Computed values

monoclinic Pt3P2 [C2/m, No. 12] by the learned potential PET-MAD, at its own relaxed structure and not DFT's -> volume after relaxation with a machine learning potential 16.55 Å^3/atom, MLIP formation energy (MLIP-relaxed structures) -0.441 eV atom⁻¹, energy relative to competing phases from a machine-learning potential at its own optimized geometries 100 meV atom⁻¹